Calculated properties

LaTh3Co2C4H2 [C2] by r2SCAN meta-GGA (remark: the magnetic order is undecided) → maximum local magnetic moment 1.70 μB, Js 0.06 T, abs((N_↑ − N_↓)/(N_↑ + N_↓)) at EF 17 %, E(lowest non-FM order) − E(FM) -80 meV per magnetic atom
F6KMoV [P312] by r2SCAN+U → separation of the two highest valence bands in the VBM spin channel 0.00 eV, energy spacing ΔE between the α- and β-spin valence-band tops 1.98 eV
Cl6Fe2Pb [C2/c] by r2SCAN+U+rVV10 → average Bader volume of Pb 23.6 Å³, average Bader volume of Fe 13.7 Å³, average Bader volume of Cl 30.5 Å³
AsBr8Co2Cs [R-3] by HSE06 hybrid DFT → size of the largest magnetic moment inside any cobalt atomic sphere 2.58 μB
BaCaO8Sn3 [Cm] by r2SCAN meta-GGA → εs 10
C10H6Cl6N2Zn [P-4b2] by r2SCAN+rVV10 → electron effective mass in the ab plane 3.2 m₀, electron effective mass along [001] 1.7 m₀
barium zinc fluoride [Cmc21] by vdW-DF2 → modulus of elasticity in shear (isotropic) 22.8 GPa, Young's modulus (isotropic average) 60.2 GPa, aggregate Poisson's ratio 0.317, single-crystal elastic constant C11 116 GPa, single-crystal elastic constant C12 42.3 GPa, single-crystal elastic constant C13 59.2 GPa
Cl9Cs3Ti2 [P63/mmc] by r2SCAN+U+rVV10 → magnetic moment per atom 0.0 μ_B/atom